{"formula": "monoclinic MgZr5N6", "sg": "#12", "xc": "PBEsol", "remark": "100% if the elements aren't told apart", "fractional area of the dominant set of symmetry-equivalent faces on the Wulff polyhedron [%]": 67}
{"formula": "orthorhombic Mg2TaIr3", "sg": "#65", "xc": "r2SCAN", "remark": "66% if the elements aren't told apart", "fractional area of the dominant set of symmetry-equivalent faces on the Wulff polyhedron [%]": 40}
{"formula": "Hg4CdSe5", "sg": "I-4m2", "xc": "r2SCAN+rVV10", "remark": "60% if the elements aren't told apart", "fractional area of the dominant set of symmetry-equivalent faces on the Wulff polyhedron [%]": 32}
{"formula": "tetragonal CsLiZn10Al2", "sg": "#87", "xc": "r2SCAN+rVV10", "remark": "48% if the elements aren't told apart", "fractional area of the dominant set of symmetry-equivalent faces on the Wulff polyhedron [%]": 31}
{"formula": "orthorhombic Ti6CrCo5", "sg": "#65", "xc": "r2SCAN", "remark": "70% if the elements aren't told apart", "fractional area of the dominant set of symmetry-equivalent faces on the Wulff polyhedron [%]": 48}